tin dioxide (SnO2) in P6222, #180 by r²SCAN => cell volume V 204.2 Å³, number of atoms in the cell 9, volume per atom 22.69 Å³
sodium peroxide (Na2O2) in Cmce, #64 by GGA-PBEsol => cell volume V 206.4 Å³, number of atoms in the cell 16
CaIr2Be2 in I4/mmm, #139 by r²SCAN => cell volume V (Z = 2) 158.9 Å³
rock-salt SnTe in Fm-3m by GGA-PBE => cell volume V (8 atoms) 267.9 Å³
Fe6PtNi in P4/mmm, #123 by EAM (force field) (remark: doubtful: it relaxed to a cell whose proportions differ from the given one's by over 8%) => cell volume V 92.24 Å³, number of formula units Z 1
ZrTiZnGa in F222 by r²SCAN => cell volume V 270.4 Å³, number of atoms in the cell 16
FeAg3 in Pm-3m by GGA-PBE (remark: not the ground state) => cell volume V 67.71 Å³, number of atoms in the cell 4, volume per atom 16.93 Å³
Co3NiO8 in R-3m by rVV10 => cell volume V (hexagonal axes, Z = 3) 364.1 Å³, volume per atom 10.11 Å³
ordered Sn0.5Si0.5C in P-4m2, #115 by PET-OMAD-S (machine-learned potential) => cell volume V (4 atoms) 51.53 Å³
In3Al2As2Sb3 in R3m, #160 by r²SCAN => cell volume V (hexagonal axes) 904.4 Å³, number of formula units Z 3
Ti2WMn3 in P4/mmm, #123 by r²SCAN => cell volume V (6 atoms) 79.13 Å³, volume per atom 13.19 Å³
BaIn3Bi2 in C2/m, #12 by r²SCAN => cell volume V 802.0 Å³, number of formula units Z 4